Computed values

| formula | space group | theory | result |
|---|---|---|---|
| Gd2MgNiO6 | P2_1/c, monoclinic | r²SCAN | cell volume 217.6 Å³; number of atoms in the cell 20 |
| Si3Ge2Sn | I-4m2, tetragonal | r²SCAN | unit cell volume (12 atoms) 276.9 Å³; volume per atom 23.08 Å³ |
| HfAl3C2N2 | C2/m | GGA-PBEsol | unit cell volume 162.8 Å³; number of formula units Z 2; volume per atom 10.17 Å³ |
| TaTi3C2Al2 | Pmm2 | PET-OMat-S (machine-learned potential) | volume of the conventional unit cell (8 atoms) 119.5 Å³ |
| NaBaOI | P4/nmm | rev-vdW-DF2 | unit cell volume 236.2 Å³; number of formula units Z 2 |
| V7Tc7Ni3Al4B14 | Amm2 | r²SCAN | conventional cell volume 694.4 Å³; number of formula units Z 2 |
| MgCdTe2 | Cm, monoclinic | r²SCAN | unit cell volume 552.1 Å³; number of formula units Z 4 |
| Sr2CP2Cl2 | C2/m, monoclinic | LDA | unit cell volume 352.5 Å³; number of atoms in the cell 14 |
| Hg3(BF4)2 | R-3m, rhombohedral | r²SCAN+rVV10 | unit cell volume (hexagonal axes) 592.4 Å³; number of formula units Z 3 |
| K4HgP2 | R-3m, rhombohedral | r²SCAN | unit-cell volume (hexagonal axes, Z = 3) 751.2 Å³; volume per atom 35.77 Å³ |
| Cu2ZnSiS2Se2 | Fmm2, orthorhombic | r²SCAN | volume of the conventional unit cell 622.2 Å³; number of formula units Z 4 |
| Sr2VWO6 | I4/m, tetragonal | HSE | volume of the unit cell (Z = 2) 247.8 Å³ |
| TiMoC | Cm, monoclinic | r²SCAN | cell volume 225.6 Å³; number of formula units Z 6 |
| thiospinel CuTi2S4 | - | AM05 | conventional cell volume 972.4 Å³; number of atoms in the cell 56 |
| KSmTe2 | R-3m, rhombohedral | PET-OMat-S (machine-learned potential) | cell volume (hexagonal axes) 449.2 Å³; number of formula units Z 3 |
| Tl2TiFCl4 | P4/mmm, tetragonal | GGA-PBEsol | volume of the unit cell (Z = 1) 209.1 Å³ |
| Mg(SO3F)2·2H2O | P21/c | r²SCAN+rVV10 | unit cell volume 381.8 Å³; number of formula units Z 2; volume per atom 11.23 Å³ |
| MgHgTe2 | Pmn2_1, orthorhombic | HSE | unit cell volume (8 atoms) 255.2 Å³ |
| Ag2Cd4InGaSe8 | Amm2, orthorhombic | GGA-PBEsol | volume of the conventional unit cell 863.8 Å³; number of formula units Z 2 |
| ScRhGe | P-62m, hexagonal | r²SCAN | unit cell volume (Z = 3) 147.6 Å³ |
| Pd15AuBi4 | P4/mmm | r²SCAN | unit-cell volume 338.0 Å³; number of formula units Z 1 |
| Cd5OS4 | I-4m2, tetragonal | HSE | unit cell volume (Z = 2) 465.2 Å³ |
| Ag2GeTe2Se | Imm2, orthorhombic | r²SCAN+rVV10 | unit cell volume 345.4 Å³; number of formula units Z 2 |
| YbCo2Si2 | Fmmm | MACE-MPA-0 (machine-learned potential) | cell volume (Z = 4) 295.8 Å³ |
| Ta2Nb4Mo5W | Cm, monoclinic | SevenNet-l3i5 (machine-learned potential) | unit cell volume 408.5 Å³; number of formula units Z 2; volume per atom 17.02 Å³ |
| TaCu | P4/mmm, tetragonal | r²SCAN | volume of the unit cell (Z = 1) 29.65 Å³ |
| MgSc5Mn3Ni3 | Imm2, orthorhombic | PET-OMat-S (machine-learned potential) | unit cell volume (24 atoms) 401.9 Å³; volume per atom 16.75 Å³ |
| FeIr2Al4 | I4/mmm, tetragonal | MACE-MPA-0 (machine-learned potential) | unit cell volume (Z = 2) 204.2 Å³ |
| PbCdSe2 | R-3m | revPBE | unit-cell volume (hexagonal axes, 12 atoms) 332.6 Å³ |
| Al3N2As | I-4m2, tetragonal | TM | volume of the conventional unit cell 162.8 Å³; number of formula units Z 2 |
| Sr2In | P-62m, hexagonal | HSE12 | volume of the conventional unit cell 366.9 Å³; number of formula units Z 3 |
| RbSrCl3 | Pnma, orthorhombic | PET-OMat-S (machine-learned potential) | volume of the conventional unit cell 693.2 Å³; number of atoms in the cell 20 |